{"formula": "NbCsI₃", "sg": "No. 194", "xc": "PBE", "net moment [μB/formula unit]": 0.00}